[r2SCAN+rVV10] Mn4Co3Ni [P4/mmm]: magnetic moment = 17.08 μB/formula unit
[DFT (r2SCAN)] Sn₅Si (tin silicide) [P6₃/mcm, no. 193]: net magnetic moment = 0.00 μB per formula unit
[PBE+U] LiFeF4 [P-421m]: magnetic moment per formula unit = 0.00 μB
[DFT (r2SCAN)] MgTcSi62 [R3m]: magnetic moment = 0.00 μB per formula unit
[DFT (r2SCAN)] MgAu₃ intermetallic [I4/mmm, no. 139]: magnetic moment = 0.00 μB/formula unit
[DFT (LDA)] D019 InNi₃: total spin moment per formula unit = 0.47 μB
[DFT (r2SCAN)] IrNi₅CuAg intermetallic [Immm, no. 71] (remark: another spin order may be lower): net moment per formula unit = 3.90 μB
[DFT (r2SCAN)] SrPtP (strontium platinum phosphide) [P2₁3, no. 198]: total spin moment = 0.00 μB per formula unit
[DFT (r2SCAN)] SrCu₃ intermetallic [Cmcm, no. 63]: total spin moment = 0.00 μB per formula unit
[r2SCAN+U] AsCsCuO₄ [C2/m, no. 12]: magnetic moment per formula unit = 0.00 μB
[PBE+D3(BJ)] CO₂V₂ [I4̄m2, no. 119] (remark: another spin order may be lower): total spin moment = 0.80 μB/formula unit
[DFT (r2SCAN)] LaRhHg intermetallic [P6̄2m, no. 189]: magnetic moment = 0.00 μB/formula unit
[BEEF-vdW] Pt5NiZn4 [P4/mmm] (remark: another spin order may be lower): total magnetic moment = 0.87 μB/formula unit
[r2SCAN+rVV10] CsCuAl2Te4 [Ima2]: net moment per formula unit = 0.00 μB
[r2SCAN0] potassium hexafluorotantalate(V) (KTaF₆) [Fm3̄m, no. 225]: total magnetic moment per formula unit = 0.00 μB
[DFT (r2SCAN)] Sc₂BiS (scandium bismuth sulfide) [R3̄m, no. 166]: magnetic moment = 0.00 μB per formula unit
[DFT (r2SCAN)] cubic GaMo₄Se₈ (remark: another spin order may be lower): net magnetic moment = 0.98 μB/formula unit
[DFT (r2SCAN)] chalcopyrite magnesium silicon nitride [I4̄2d, no. 122]: total magnetic moment = 0.00 μB/formula unit
[DFT (PBE)] Np₂Ru₂Sn intermetallic [P4/mbm, no. 127]: net moment = 5.68 μB/formula unit
[r2SCAN+D3(BJ)-ATM] VZn₃ intermetallic [Cmcm, no. 63] (remark: another spin order may be lower): total spin moment per formula unit = 1.13 μB
[hybrid DFT (HSE06)] portlandite (hydrated lime): net magnetic moment = 0.00 μB per formula unit
[DFT (r2SCAN)] potassium ruthenate(VI) (K₂RuO₄) [Pnma, no. 62]: total magnetic moment = 0.00 μB per formula unit
[hybrid DFT (HSE06)] Ga3AlO6 [R-3]: magnetic moment = 0.00 μB per formula unit
[r2SCAN+rVV10] CaHfN₁₅OY₁₄ [Pmma, no. 51]: magnetic moment = 0.00 μB/formula unit